First-principles data

PuPb2KBr8 (P2/m, monoclinic) by r2SCAN+U → hull distance 37 meV per atom, density 4.89 g cm⁻³
RhSrBa2O6 (Fm-3m, cubic) by r2SCAN meta-GGA → hull distance 10 meV per atom, cohesive energy (E_coh) 5.01 eV atom⁻¹, density 5.97 g cm⁻³